Simulation summary

1. Am2Se2S [Cmcm]: r²SCAN+rVV10 ⟨q_Bader⟩(Am) 1.65 e, ⟨q_Bader⟩(Se) -1.08 e, ⟨q_Bader⟩(S) -1.14 e
2. MoTmO4F [P2_1/c, monoclinic]: DFT-r2SCAN electron occupation of the 2p subshell per fluorine atom 5.6, band center ε_2p − E_VBM of occupied F states -2.55 eV
3. CaCo2Ge2 [I4/mmm], on the lattice of CaCo2Sn2: r²SCAN+rVV10 magnetization M 0.2 μB/atom
4. GeC2N4 [Pn-3m, cubic]: MS0 calculated VBM–CBM gap 4.9 eV
5. C8H8Br2CoN4 [I4_122, tetragonal]: r²SCAN+rVV10 F_vib(50 K) 190 meV atom⁻¹, F_vib(100 K) 189 meV atom⁻¹, F_vib(200 K) 181 meV atom⁻¹, F_vib(298 K) 170 meV atom⁻¹, F_vib(600 K) 113 meV atom⁻¹, F_vib(1000 K) 0.0 meV atom⁻¹
6. GaAs0.8125Sb0.1875/In0.375Ga0.625As0.3125P0.6875 interface, pseudomorphic on GaAs(001): HSE06+SOC barrier height for electrons going from GaAs0.8125Sb0.1875 to In0.375Ga0.625As0.3125P0.6875 0.058 eV, barrier height for holes going from GaAs0.8125Sb0.1875 to In0.375Ga0.625As0.3125P0.6875 0.564 eV, calculated band gap Eg of GaAs0.8125Sb0.1875 0.989 eV, calculated band gap Eg of In0.375Ga0.625As0.3125P0.6875 1.611 eV
7. VLi3F6 [C2/c, monoclinic]: r²SCAN+U effective hole mass along the crystallographic c axis 37 m0
8. Hf(0001) on MoN(10−11) (δ-MoN structure): r²SCAN+rVV10 interfacial distance 1.58 angstrom
9. Ga3Y3Ge [Imm2, orthorhombic]: DFT-r2SCAN magnetization M 0.1 μB/atom
10. CdBiI [P2_1/m, monoclinic]: r²SCAN shifted to the HSE06 gap+SOC long-wavelength refractive index 3.37, high-frequency dielectric constant ε∞ 11.4, n at 589 nm 3.54, zero-frequency electronic birefringence Δn(0) 0.828, birefringence at a wavelength of 589 nm 1.381, photon energy at which the direct absorption coefficient reaches 1 μm⁻¹ 0.87 eV
11. P21/m TiS3(001) on Amm2 BaTiO3(010): r²SCAN+rVV10 with HSE06 band edges barrier height for holes going from TiS3 to BaTiO3 1.06 eV, barrier height for electrons going from BaTiO3 to TiS3 -1.37 eV
12. Ac2Au3Al4Sn [P-4m2]: DFT-r2SCAN electron occupation of the 3p subshell per aluminum atom 2.2, occupied Al 3p band center relative to the Fermi level -3.29 eV, electron occupation of the 5s subshell per tin atom 1.2, occupied Sn 5s band center relative to the Fermi level -8.03 eV, electron occupation of the 5p subshell per tin atom 2.7, occupied Sn 5p band center relative to the Fermi level -3.70 eV
13. Mg3N2 [Ia-3]: DFT-r2SCAN r2SCAN phonon thermal conductivity in the a direction at room temperature from Boltzmann transport theory 14.47 W m-1 K-1, r2SCAN lattice thermal conductivity κL in the b direction at room temperature from the phonon Boltzmann equation 14.47 W m-1 K-1, c-axis lattice thermal conductivity at room temperature from the Boltzmann transport equation with r2SCAN 14.47 W m-1 K-1, cutoff MFP giving half of the total lattice thermal conductivity at room temperature by the BTE with the r2SCAN meta-GGA 68.6 nm, isotopically pure average lattice thermal conductivity at room temperature (r2SCAN, BTE) 14.93 W m-1 K-1, fractional four-phonon contribution to the inverse lifetime of heat-carrying phonons at room temperature from Boltzmann transport theory at the r2SCAN level 1.7 %
14. Ca2Ag2Sn [C2/c]: DFT-r2SCAN ⟨q_Bader⟩(Ca) 1.37 e, ⟨q_Bader⟩(Ag) -0.85 e, ⟨q_Bader⟩(Sn) -1.06 e
15. monoclinic fergusonite NbLuO4: G0W0 with spin-orbit coupling calculated VBM–CBM gap 5.7 eV
16. CaBaAsI [R3m, rhombohedral]: r²SCAN+rVV10 ab-plane effective electron mass 0.46 m0, effective mass of electrons along the crystallographic c axis 0.47 m0
17. PdNi3Ti2ZrAs4 [Pm, monoclinic]: DFT-r2SCAN first-neighbor distance r(Ni–As) 2.35 angstrom, first-neighbor distance r(Pd–As) 2.43 angstrom, first-neighbor distance r(Ti–As) 2.60 angstrom, first-neighbor distance r(Zr–As) 2.60 angstrom
18. Ga7Y2 [P-3m1, trigonal]: DFT-r2SCAN (remark: metallic, and in good metals electrons carry most of the heat) B/G ratio 2.44, longitudinal sound velocity vL 4.33 km s⁻¹, transverse sound velocity 2.23 km s⁻¹, average elastic wave velocity vm 2.50 km s⁻¹, Debye temp. 279 K, theoretical minimum κL 0.69 W m-1 K-1
19. Ga6Cd2ZnHf3 [C2/m, monoclinic]: DFT-r2SCAN volume 17 Å^3/atom
20. Mn3Gd2Sb4S12 [P-1, triclinic]: DFT-r2SCAN effective mass of electrons at an angle of 26° to the crystallographic a axis 0.54 m0, effective electron mass at 11° to the [1−11] direction 0.57 m0, effective electron mass at 16° to the [111] direction 1.4 m0
21. Ga2Pt5Ni [Pbam, orthorhombic]: DFT-r2SCAN plasma frequency ωp 3.00 eV, r.m.s. Fermi speed 3.40 ×10⁵ m/s, interconnect figure of merit ρλ 19.9 ×10⁻¹⁶ Ω m², lowest plasma frequency ωp 2.80 eV, max. plasma freq. 3.13 eV, product of resistivity and electron mean free path along the most favourable axis 17.8 ×10⁻¹⁶ Ω m²
22. cassiterite (SnO2), N-Nb pair (N(O)–Nb(Sn)): DFT-HSE06 (remark: shallow levels aren't counted) most negative stable charge state 0 e
23. In2Y2Ba [P4/mbm, tetragonal]: DFT-r2SCAN main component Vzz of the EFG tensor at Ba 14.8 ×10²¹ V/m², quadrupole asymmetry parameter for barium 0.00, magnitude of e²qQ/h at the Ba site 84.4 MHz, highest Ba NQR frequency 42.2 MHz, main component Vzz of the EFG tensor at Y 4.59 ×10²¹ V/m², quadrupole asymmetry parameter for yttrium 0.65
24. AgDyFr2Cl6 [Fm-3m, cubic]: r²SCAN+rVV10 (remark: 4f levels left out) E_hull 0.0 meV atom⁻¹, ρ 5.09 g/cm^3, DFT+SOC formation energy -2.212 eV per atom